DFT results

Q: What does r2SCAN give for Er3Ni6Ga2 in Im-3m?
A: The field gradient Vzz (Ni) is -3.12 ×10²¹ V/m², the field gradient's asymmetry (Ni) is 0.02, the quadrupole coupling size (Ni) is 12.2 MHz, the highest NQR line (Ni) is 6.12 MHz, the field gradient Vzz (Ga) is 5.23 ×10²¹ V/m² and the field gradient's asymmetry (Ga) is 0.00.